Computed values

Calculations on CoNiPt2 in P4/mmm with DFT-r2SCAN yield a bulk modulus of 228 GPa.